First-principles data

GeAs4 (R-3m); vdW-DF3-opt2; total magnetic moment per atom: 0.00 μ_B/atom
Ca2K2AsP (P4mm); HSE06; calculated smallest direct band-gap energy E_g,dir: 2.44 eV; calculated E_gap with SO coupling: 2.29 eV
ZnZr2As (P2_1/m); r2SCAN; unscreened intraband plasma energy: 3.55 eV; unscreened plasma energy (minimum over polarisation directions): 2.41 eV; position of the lowest plasmon resonance: 17.37 eV; solar absorptivity of the opaque material: 50 %; visible light transmission (VLT) through a 10 nm film: 29 %; hyperbolic bandwidth: 0.00 eV
H2MnAsO5 (C2/c); PBEsol+DMFT (remark: not the ground state); largest paramagnetic-state d-shell local moment at long times: 3.913 Bohr magnetons; instantaneous d-shell moment (maximum over sites): 3.988 Bohr magnetons
Sn2F3Br (Cmcm); PET-MAD-S 1.6 (machine-learned potential); average volume per atom: 21.3 Å³ per atom
Rh3TmC(110) slab (Pm-3m), top layer TmRhC, then 2 Rh and, on the other side, top layer 2 Rh, then TmRhC; r2SCAN; avg. surface energy γ_s: 2.31 J/m2; mean tensile surface stress averaged over in-plane directions: 2.9 N/m
GaZnCuSe3 (Cm); r2SCAN; a-axis length: 13.15 angstrom; length of lattice vector b: 3.971 angstrom; cell parameter along the c axis: 5.631 angstrom; ρ: 5.442 g/cm3; mean nearest-neighbor separation: 2.403 angstrom; conventional unit cell angle β: 115.3 °
Sc3Pd4In2 (P-3m1); r2SCAN; R at λ = 450 nm: 37 %; R at λ = 550 nm: 38 %; R at λ = 633 nm: 50 %; R at λ = 650 nm: 51 %
Rb4Cd3Br10 (I4/mmm); r²SCAN+rVV10; calculated electronic band gap: 1.88 eV
ordered GeSe0.25S0.75 (P-1), gallium-on-germanium substitution (Ga_{Ge}), site 2i at 0.38 0.25 0.88; DD-RSH-CAM; zero-phonon line (ZPL) for electron capture at q = 0: 1.05 eV; relaxation energy E_rel (electron capture, initial charge 0): 0.46 eV; mean phonon energy ħω for electron capture at q = 0: 27 meV; lower bound on the Huang–Rhys factor S for electron capture in charge state 0: 17.3; classical ΔE_b for nonradiative electron capture at charge 0: 0.19 eV; photoluminescence peak energy for radiative recombination of a conduction-band electron with the defect in charge state 0: 0.59 eV
Co(0001) on Pb-ended PbTiO3(100) (tetragonal perovskite structure); r²SCAN+rVV10 (remark: this method failed a lab check: a work of adhesion's change between two substrates); separation work: 1.04 J/m2; work of adhesion (limited to the metal's work of cohesion): 1.04 J/m2; wetting angle: 126 °
Sc11Cu4In9 (Cmmm); r2SCAN; 3d orbital population per Sc atom (occupied states): 1.9; occupied Sc 3d band center relative to the Fermi level: -1.74 eV; 3d orbital population per Cu atom (occupied states): 9.6; occupied Cu 3d band center relative to the Fermi level: -3.66 eV; 5s orbital population per In atom (occupied states): 1.2; occupied In 5s band center relative to the Fermi level: -6.08 eV
PbC12N4H10Br2 (P-1); r²SCAN+rVV10; elastic tensor component C45: -6.0 GPa; elastic tensor component C46: 5.6 GPa; elastic tensor component C56: -1.0 GPa
trigonal PtSe2(0001)/cubic BAs(110); r²SCAN+rVV10; shortest interatomic distance across the interface: 2.14 angstrom; interface dipole: 0.00 eV
Ni4TaP2 (P4_2/mnm); r2SCAN; 5d orbital population per Ta atom (occupied states): 4.3; occupied Ta 5d band center relative to the Fermi level: -3.13 eV; 3d orbital population per Ni atom (occupied states): 8.8; occupied Ni 3d band center relative to the Fermi level: -2.43 eV; 3p orbital population per P atom (occupied states): 3.8; occupied P 3p band center relative to the Fermi level: -5.97 eV
Zn3CaF8(010) slab (Cm), top layer Zn3CaF8, then Zn3CaF8, from the bulk band edges; HSE06; surface electron affinity: 2.44 eV
SnFeF4 (P2_1/c); r²SCAN+U; calculated smallest direct band-gap energy E_g,dir: 2.50 eV; calculated E_gap with SO coupling: 2.31 eV
AlGaZr (Pnma); r2SCAN; elastic tensor component C44: 76.8 GPa; elastic tensor component C55: 85.5 GPa; elastic tensor component C66: 97.2 GPa
NiMg14Y (Amm2); r2SCAN; heat of formation: 0.02 eV per atom
Pt2SrBa2 (P4/mbm); r2SCAN; heat of formation: -0.74 eV per atom
P-3m1 La2O3(0001) on P63/mmc SrIn2P2(0001); r²SCAN+rVV10 with HSE06 band edges; valence band offset E_v(film) − E_v(substrate): -3.72 eV; conduction band offset E_c(film) − E_c(substrate): 0.56 eV
GaCo4Sr2Si3 (P4mm); r2SCAN; G: 60.7 GPa; elastic modulus (E): 145 GPa; Poisson's ratio: 0.19; ρ: 5.57 g/cm3; modulus of hydrostatic compression: 70.7 GPa; universal anisotropy index A^U: 1.1
CuRuW2 (Cmmm), on the lattice of W2RuPt; r2SCAN; resistivity ρ at 300 K: 19.7 μΩ cm
LaAg3Al2 (P6/mmm), Si substituting for Al, 1 in 12; r²SCAN+SOC (remark: doubtful: it includes the strain energy of another functional's geometry); substitution energy: 0.49 eV